| formula | space group | case | method | remark | workfunction [eV] | experimental value |
|---|---|---|---|---|---|---|
| C49 TiSi<sub>2</sub> | - | (001)-oriented surface, d<sub>slab</sub> = 7.1 Å | r²SCAN+rVV10 | - | 4.58 | TiSi2 (Fddd): work function 3.95 eV |
| GeSb<sub>2</sub>Se<sub>4</sub> | - | nanosheet, double layer, interlayer rotation 180°, Se at the Sb top site | r²SCAN+rVV10 | doubtful | 4.46 | - |
| Ba<sub>2</sub>PtAg | #11 | (101)-oriented surface | r2SCAN | - | 2.45 | - |
| Li<sub>2</sub>RhIn | #216 | (110)-oriented surface | r²SCAN+rVV10 | - | 3.88 | - |